| crystal | symmetry | theory | result |
|---|---|---|---|
| Y2Fe2CSi2 | No. 12 | DFT-r2SCAN | cell volume V (14 atoms) 214.2 Å³ |
| Au4CoAgSn6 | No. 156 | PET-OMat-S (machine-learned potential) | cell volume (Z = 1) 271.1 Å³ |
| Ca2Zn4AlSn3 | No. 21 | PET-OMat-S (machine-learned potential) | cell volume 455.7 Å³; number of formula units Z 2; volume per atom 22.78 Å³ |
| C2SbO3 | No. 12 | r²SCAN+D3(BJ) | cell volume 314.4 Å³; number of formula units Z 4 |
| selenium dioxide | No. 19 | DFT (LDA) | unit cell volume (Z = 4) 155.4 Å³ |
| SnTe5 | No. 10 | PET-MAD-S 1.6 (machine-learned potential) | unit cell volume (Z = 1) 197.7 Å³ |
| Ru2GaP | No. 4 | DFT-r2SCAN | unit cell volume 110.0 Å³; number of formula units Z 2 |
| La2Ru2GeSi | No. 99 | r²SCAN+SOC | unit cell volume 131.3 Å³; number of formula units Z 1 |
| Cd2Hg4Se5S | No. 8 | DFT-r2SCAN | conventional cell volume 689.3 Å³; number of atoms in the cell 24 |
| Sr2SbVO6 | No. 6 | SevenNet-l3i5 (machine-learned potential) | unit cell volume 162.4 Å³; number of atoms in the cell 10 |
| CaAg10Zn2 | No. 69 | DFT-r2SCAN | cell volume V 947.4 Å³; number of atoms in the cell 52; volume per atom 18.22 Å³ |
| EuRhPd | P4122 | DFT-r2SCAN | unit cell volume (12 atoms) 225.4 Å³ |